Formula & Space group & Theory & Result \\
\hline
orthorhombic Cu$_{2}$Pt$_{3}$Ti & Cmmm, orthorhombic & BEEF-vdW & cell volume (Z = 2) 174.7 Å³; volume per atom 14.56 Å³ \\
hexagonal NSc$_{3}$Te$_{3}$ & P$\bar{6}$2m, hexagonal & GGA-PBE & volume of the conventional unit cell 175.4 Å³; number of atoms in the cell 7 \\
monoclinic CoO$_{4}$TiV & Cm, monoclinic & GGA-PBEsol & volume of the conventional unit cell (Z = 2) 135.8 Å³; volume per atom 9.702 Å³ \\
RbKGeF6 & P3m1 & GGA-PBEsol & conventional cell volume (Z = 1) 135.0 Å³ \\
tetragonal AlAs$_{3}$In$_{2}$ & I4/mmm, tetragonal & r2SCAN-L & volume of the conventional unit cell 260.4 Å³; number of atoms in the cell 12 \\
V3TeBr4Cl3 & P1 & r2SCAN+U+rVV10 & volume of the unit cell 284.6 Å³; number of atoms in the cell 11; volume per atom 25.87 Å³ \\
rhombohedral Sc$_{2}$SeTe$_{2}$ & R$\bar{3}$m, rhombohedral & rev-vdW-DF2 & cell volume (hexagonal axes, 15 atoms) 403.9 Å³; volume per atom 26.93 Å³ \\
tetragonal Br$_{6}$CsRuTl & P4/nmm, tetragonal & PET-OMat-S (machine-learned potential) & unit cell volume 619.2 Å³; number of atoms in the cell 18; volume per atom 34.40 Å³ \\